Computed values

At the PET-OMAD-S (machine-learned potential) level, rocksalt indium monoarsenide [Fm-3m, #225] shows a unit cell volume of 180.9 Å³, a number of formula units Z of 4 and a volume per atom of 22.62 Å³.
At the r²SCAN level, ScRe2BC [Cmcm, #63] shows a unit cell volume (20 atoms) of 250.8 Å³ and a volume per atom of 12.54 Å³.
According to GGA-PBE, Sc2PBr3 [P4/mmm] has a unit cell volume of 153.6 Å³ and a number of formula units Z of 1.
At the r²SCAN level, Cu4AuBi [F-43m] shows a unit cell volume of 360.0 Å³ and a number of formula units Z of 4.
According to r2SCAN-L, CoAsTe [Pmn21, #31] has a unit cell volume (6 atoms) of 112.0 Å³ and a volume per atom of 18.66 Å³.
According to optB88-vdW, HfSnTe4 [P2/m] has a unit cell volume (Z = 1) of 202.4 Å³ and a volume per atom of 33.73 Å³.
At the AM05 level, cadmium mercury telluride (Cd3Hg2Te5) [R3m, #160] shows a unit cell volume (hexagonal axes, 30 atoms) of 1052 Å³.
According to r²SCAN, Cd2SeTe [P3m1] has a unit cell volume of 255.9 Å³ and a number of formula units Z of 2.
At the GFN1-xTB (tight binding) level, Si2CGe [I-42d] shows a unit cell volume (Z = 4) of 257.7 Å³ and a volume per atom of 16.10 Å³.
At the PET-OMat-S+D3(BJ) (machine-learned potential) level, lithium cadmium tin sulfide (Li2CdSnS4) [I-42m, #121] shows a unit cell volume (Z = 2) of 352.4 Å³.
According to r²SCAN, indium gallium aluminum nitride (In3GaAl2N6) [P3m1, #156] has a unit cell volume of 157.2 Å³ and a number of formula units Z of 1.
At the r2SCAN+U level, AgV2(PO4)3 [R-3c, #167] shows a unit cell volume (hexagonal axes) of 1351 Å³ and a number of atoms in the cell of 108.
At the r²SCAN level, Ti3Tc3Ge2Si [P-62m] shows a unit cell volume (9 atoms) of 131.2 Å³ and a volume per atom of 14.58 Å³.
According to GGA-PBEsol, beta-tin-type InSb [I-4m2] has a unit cell volume (Z = 2) of 106.8 Å³.
According to GGA-PBEsol, La2YSe3 [Immm] has a unit cell volume of 310.1 Å³ and a number of atoms in the cell of 12.
According to GGA-PBEsol, Hf2Pt2S2Te5Se [Cm, #8] has a unit cell volume of 578.5 Å³ and a number of atoms in the cell of 24.
At the r²SCAN level, silver palladium tin fluoride (Ag2PdSnF8) [P-1, #2] shows a unit cell volume (12 atoms) of 182.2 Å³ and a volume per atom of 15.18 Å³.
According to MACE-MPA-0 (machine-learned potential), double perovskite strontium copper tungstate has a unit cell volume (Z = 2) of 258.1 Å³ and a volume per atom of 12.90 Å³.
According to SevenNet-l3i5 (machine-learned potential), TiMoSi2 [Pmn21] has a unit cell volume (8 atoms) of 116.5 Å³.
According to r2SCAN+rVV10, AgMg2AlSe4 [I-42m] has a unit cell volume (16 atoms) of 402.6 Å³.
According to GGA-PBEsol, silver gold tin oxide (AgAuSnO2) [C2/c, #15] has a unit cell volume of 325.0 Å³ and a number of formula units Z of 4.
At the rMS-RPBEl level, zirconium titanium nitride (Zr4TiN5) [R-3m, #166] shows a unit cell volume (hexagonal axes) of 348.7 Å³ and a number of formula units Z of 3.
According to GGA-PBEsol, PbHgSTe [I-4m2, #119] has a unit cell volume (Z = 4) of 428.8 Å³.
At the GGA-PBEsol level, K3Au3Sb2 [R-3m] shows a unit cell volume (hexagonal axes) of 702.5 Å³ and a number of atoms in the cell of 24.